First-principles data

When CuTi₈N₄ in C2/m is calculated with DFT-r2SCAN, the ρλ figure of merit along the worst transport axis is 39.3 ×10⁻¹⁶ Ω m².
We ran DFT-r2SCAN on Y₂NiIr₃ in R3̄m and found that its ρλ figure of merit along the worst transport axis is 15.4 ×10⁻¹⁶ Ω m².
When CeIrGe in Pnma is calculated with DFT-r2SCAN, the ρλ figure of merit along the worst transport axis is 24.0 ×10⁻¹⁶ Ω m² and the current spin polarisation P is -57 %.
When Sc4InSnN in Cmcm is calculated with DFT-r2SCAN, the ρλ figure of merit along the worst transport axis is 240 ×10⁻¹⁶ Ω m².
When Ca3ScRh8 in R3m is calculated with DFT-r2SCAN, the ρλ figure of merit along the worst transport axis is 11.2 ×10⁻¹⁶ Ω m².
We ran r2SCAN+rVV10 on La₆Sn₂AsTe₃ in C2/m and found that its ρλ figure of merit along the worst transport axis is 60.6 ×10⁻¹⁶ Ω m².
We ran DFT-r2SCAN on Y₂Ir₂In in C2/c and found that its ρλ figure of merit along the worst transport axis is 26.1 ×10⁻¹⁶ Ω m².
When HfFe₂Al₁₀ in Cmcm is calculated with DFT-r2SCAN, the ρλ figure of merit along the worst transport axis is 48.5 ×10⁻¹⁶ Ω m².
We ran DFT-r2SCAN on NiCu4Zn in C2/m and found that its ρλ figure of merit along the worst transport axis is 9.62 ×10⁻¹⁶ Ω m².
When Ca2Ag5Ga2 in P4/mmm is calculated with DFT-r2SCAN, the ρλ figure of merit along the worst transport axis is 17.3 ×10⁻¹⁶ Ω m².
When Ca3Pd2Ge7 in Cmmm is calculated with DFT-r2SCAN, the ρλ figure of merit along the worst transport axis is 34.4 ×10⁻¹⁶ Ω m².
When PdGa₃ in Cmcm is calculated with DFT-r2SCAN, the ρλ figure of merit along the worst transport axis is 18.0 ×10⁻¹⁶ Ω m².